When Co3N5Sr3 (P-1) is calculated with r²SCAN, the shear modulus μ is 47.6 GPa, the Young modulus is 124 GPa, the transverse contraction ratio is 0.31, the density is 5.37 g cm⁻³, the hydrostatic bulk modulus is 106 GPa and the universal anisotropy index A^U is 0.41. We ran r²SCAN on As4Eu3Pd4 (Pmmm) and found that its shear modulus μ is 40.4 GPa, its Young modulus is 105 GPa, its transverse contraction ratio is 0.30, its density is 8.58 g cm⁻³, its hydrostatic bulk modulus is 87.4 GPa and its universal anisotropy index A^U is 0.15.